Calculated properties

[r2SCAN and HSE06] perovskite RbCuF3 in I4/mcm: wavenumber ν̃ of the most intense IR line = 488 cm-1, intensity of the strongest IR band = 311 km/mol, sum of IR intensities = 946 km/mol, highest polar LO phonon frequency = 542 cm-1
[DFT-r2SCAN] Rh2IrPd in R-3m: DOS at the Fermi level = 1.22 per eV per atom
[MACE-MPA-0 (machine-learned potential)] ScMg3 in P63/mmc: ΔHf = -0.03 eV/atom
[r2SCAN+rVV10] C13H16N2S in P-1: energy above hull (E_hull) = 151 meV atom⁻¹, E_coh per atom = 4.75 eV/atom, D_calc = 1.29 g cm⁻³